Formula & Symmetry & Method & Result \\
\hline
Zr2Zn3Sn3 & Pmmm & r2SCAN & volume of the unit cell 157.4 Å³; number of formula units Z 1 \\
bcc Ti & - & r2SCAN & volume of the unit cell 34.41 Å³; number of atoms in the cell 2 \\
HfSSe & P3m1 & LDA & volume of the unit cell (3 atoms) 64.79 Å³ \\
MgRbBO$_3$ & P2$_1$3 & r2SCAN & volume of the unit cell 333.6 Å³; number of atoms in the cell 24 \\
C$_{16}$H$_{16}$Cl$_2$GaNO$_3$ & P$\bar{1}$ & r²SCAN+rVV10 & volume of the unit cell (78 atoms) 790.1 Å³ \\
russellite WBi$_2$O$_6$ & - & vdW-DF-cx & volume of the unit cell 483.8 Å³; number of atoms in the cell 36 \\
TeI$_2$ & Pnma & r²SCAN+rVV10 & volume of the unit cell 505.1 Å³; number of atoms in the cell 12 \\
LiSi2P5 & C2/m & r²SCAN+rVV10 & volume of the unit cell 633.9 Å³; number of atoms in the cell 32; volume per atom 19.81 Å³ \\
In$_{15}$Cd$_8$AuGe$_8$As$_{32}$ & I$\bar{4}$ & r²SCAN+rVV10 & volume of the unit cell (Z = 2) 3378 Å³ \\
TlRu(SO4)2 & C2/m & r2SCAN & volume of the unit cell (24 atoms) 345.1 Å³ \\
Ti$_2$GeSi$_3$ & C222 & PET-OMat-S (machine-learned potential) & volume of the unit cell 351.6 Å³; number of formula units Z 4 \\
SrCu & P63/mmc & HSE06 & volume of the unit cell (Z = 4) 257.9 Å³; volume per atom 32.24 Å³ \\
copper aluminum telluride CuAlTe$_2$ & Fdd2 & PBEsol & volume of the unit cell (32 atoms) 861.1 Å³ \\
GeSe2 & I-42d & PBEsol & volume of the unit cell 322.0 Å³; number of formula units Z 4 \\
TiPd$_2$Zn$_3$ intermetallic & P4mm & MACE-MPA-0 (machine-learned potential) & volume of the unit cell 89.78 Å³; number of atoms in the cell 6 \\
thallium magnesium bromide Tl$_3$Mg$_2$Br$_7$ & Cmmm & r²SCAN+rVV10 & volume of the unit cell (Z = 2) 709.9 Å³ \\
LaSc2BiO6 & R32 & r2SCAN & volume of the unit cell (hexagonal axes) 396.0 Å³; number of formula units Z 3 \\
rhodium vanadium germanide Rh$_2$VGe & I4/mmm & r2SCAN & volume of the unit cell (Z = 2) 109.2 Å³; volume per atom 13.65 Å³ \\
BiSbO3 & P21/c & r²SCAN+rVV10 & volume of the unit cell 337.8 Å³; number of formula units Z 4 \\
PdAsTe & P213 & r2SCAN & volume of the unit cell (Z = 4) 258.2 Å³; volume per atom 21.52 Å³ \\
tin mercury sulfide SnHg$_3$S$_4$ & I$\bar{4}$2m & PET-OMat-S (machine-learned potential) & volume of the unit cell (16 atoms) 460.0 Å³; volume per atom 28.75 Å³ \\
sodium mercury tin selenide Na$_2$HgSnSe$_4$ & I$\bar{4}$ & PBEsol & volume of the unit cell 486.6 Å³; number of atoms in the cell 16 \\
K2TaSe2 & P63/mmc & r²SCAN+rVV10 & volume of the unit cell 276.0 Å³; number of atoms in the cell 10 \\
lithium aluminum arsenide LiAlAs$_2$ & Pca2$_1$ & r²SCANh & volume of the unit cell 326.6 Å³; number of formula units Z 4 \\